tetragonal Na3GaI4 (100) surface (space group I4/mmm, #139), d_slab = 16.0 Å | r2SCAN+SOC (remark: doubtful: it includes the strain energy of another functional's geometry) | γ_surf: 0.1 J/m2
trigonal Cd2HgSe2Te (11-20) surface (space group P3m1, #156), d_slab = 4.4 Å | r2SCAN+D3(BJ) | γ_surf: 0.3 J/m2
tetragonal Ta5Re2Os8Al5 (110) surface (space group I4/m, #87) | r2SCAN meta-GGA | γ_surf: 3.4 J/m2
HfNbC2 (space group R-3m), (0001) surface, ending in half a plane of Nb over C | r2SCAN meta-GGA | γ_surf: 3.9 J/m2
cubic V3Ni2Si (331) surface (space group Fd-3m, #227), spin-restricted | GGA-PBEsol | γ_surf: 2.6 J/m2
tetragonal TlCu2Se2 (001) surface (space group I4/mmm, #139) | r2SCAN meta-GGA | γ_surf: 0.2 J/m2
ZrTaRu2 (space group Fm-3m), (110) surface | r2SCAN meta-GGA | γ_surf: 1.9 J/m2
Ta2Be17 (space group R-3m), (10-11) surface | r2SCAN meta-GGA | γ_surf: 2.7 J/m2
rhombohedral CoNiSi4 (0001) surface (space group R-3m, #166), spin-restricted | GGA-PBEsol | γ_surf: 1.5 J/m2
Li8HfO6 (space group P63cm), (10-10) surface | r2SCAN meta-GGA | γ_surf: 0.7 J/m2
tetragonal NbNiAl2 (100) surface (space group I-4m2, #119), d_slab = 7.5 Å | PET-OMat-S (machine-learned potential) | γ_surf: 1.7 J/m2
tetragonal Li2SnSiS4 (100) surface (space group I-42m, #121) | r2SCAN+rVV10 | γ_surf: 0.6 J/m2
tetragonal U2Co2Al (100) surface (space group P4/mbm, #127), outermost layer a half-occupied layer of Al, subsurface Co | r2SCAN meta-GGA | γ_surf: 1.7 J/m2
monoclinic Cd31SnSe24S8 (010) surface (space group Cm, #8) | r2SCAN meta-GGA | γ_surf: 0.3 J/m2
rhombohedral Sc2PtB3C3Bi (10-17) surface (space group R3, #146) | r2SCAN meta-GGA | γ_surf: 1.4 J/m2
HfVW (space group Imma), (010) surface | r2SCAN meta-GGA | γ_surf: 2.8 J/m2
MgAg2GeSe4 (space group I-4), (100) surface, 5.9 Å film | GGA-PBEsol | γ_surf: 0.4 J/m2
trigonal Ni2Ga3 (01-11) surface (space group P-3m1, #164), outermost layer Ga, subsurface Ni | r2SCAN meta-GGA | γ_surf: 1.4 J/m2
orthorhombic K5NaHg3PbSn2 (010) surface (space group Amm2, #38) | r2SCAN+rVV10 | γ_surf: 0.3 J/m2
monoclinic TiSnO4 (110) surface (space group P2/c, #13) | r2SCAN meta-GGA | γ_surf: 1.3 J/m2
GdTe2 (space group P4/nmm), (100) surface, 6.6 Å film | HISS (remark: doubtful: it includes the strain energy of another functional's geometry) | γ_surf: 0.7 J/m2
Sn5Te6 (space group R-3m), (10-11) surface, ending in half a plane of Sn over Te, Te, Sn, Te and Sn | r2SCAN+rVV10 | γ_surf: 0.5 J/m2
Sr2OsH6 (space group Fm-3m), (110) surface, ending in 2 H over Sr2OsH2 | r2SCAN meta-GGA | γ_surf: 0.8 J/m2
tetragonal Na14Li (310) surface (space group P42/mnm, #136) | r2SCAN meta-GGA | γ_surf: 0.2 J/m2